At the r²SCAN level, CaBiMgO4 (Imma) shows a small-sphere absorption in water over the 400–700 nm range of 1.1 μm²/μm³ and a small-sphere absorption in water over the 700–1350 nm range of 7.2 μm²/μm³. At the r²SCAN level, hexagonal CaFe₃Si₂ (P6/mmm) shows a small-sphere absorption in water over the 400–700 nm range of 18 μm²/μm³ and a small-sphere absorption in water over the 700–1350 nm range of 5.1 μm²/μm³. According to r²SCAN, tetragonal Ru₄InSn₆ (I-42m) has a small-sphere absorption in water over the 400–700 nm range of 8.8 μm²/μm³ and a small-sphere absorption in water over the 700–1350 nm range of 4.3 μm²/μm³. According to r2SCAN+rVV10, rhombohedral Ba₂NiPd (R3m) has a small-sphere absorption in water over the 400–700 nm range of 22 μm²/μm³ and a small-sphere absorption in water over the 700–1350 nm range of 9.1 μm²/μm³. According to r²SCAN, monoclinic Ti₂Pd₂Cu₃ (C2/m) has a small-sphere absorption in water over the 400–700 nm range of 10 μm²/μm³ and a small-sphere absorption in water over the 700–1350 nm range of 4.6 μm²/μm³. According to r²SCAN, orthorhombic BaLaAg₁₀ (Pmmm) has a small-sphere absorption in water over the 400–700 nm range of 43 μm²/μm³ and a small-sphere absorption in water over the 700–1350 nm range of 4.8 μm²/μm³. At the r²SCAN level, Sc4GeSbSe2 (P2/m) shows a small-sphere absorption in water over the 400–700 nm range of 16 μm²/μm³ and a small-sphere absorption in water over the 700–1350 nm range of 6.0 μm²/μm³. According to r²SCAN, orthorhombic Pd₃AuO₆ (Cmmm) has a small-sphere absorption in water over the 400–700 nm range of 16 μm²/μm³ and a small-sphere absorption in water over the 700–1350 nm range of 5.0 μm²/μm³.